Simulation summary

r²SCAN+rVV10 predicts that Ag2SiS3(001) covered by TiSe(10-10) has a shortest nearest-neighbor distance across the interface of 2.58 Å and an interfacial dipole of -0.691 eV.
r2SCAN meta-GGA predicts that cubic InLaAg2 intermetallic (Fm-3m) has a lowest zone-centre optic mode frequency (negative when imaginary) of 77.08 cm-1.